Compound; Symmetry; Case; Functional; Result
β-Ga2O3; C2/m; N on O's site next to interstitial Ga; PBE0; "binding energy E_b (isolated defects minus complex) for (N_{O}-Gaᵢ)•• formed from N_{O}′ + Gaᵢ••• 2.21 eV; binding energy E_b (isolated defects minus complex) for (N_{O}-Gaᵢ)× formed from N_{O}′ + Gaᵢ• 1.06 eV"
monoclinic indium gallium zinc oxide; P2/m; Al–Zn complex (Al_{Ga}–Zn_{Ga}), an ordered alloy; HSE06; "binding energy E_b (isolated defects minus complex) for E_F at the VBM 0.07 eV; binding energy E_b (isolated defects minus complex) for E_F at midgap 0.04 eV; binding energy E_b (isolated defects minus complex) for E_F at the CBM 0.04 eV; binding energy E_b (isolated defects minus complex) for neutral pair from neutral constituents 0.12 eV"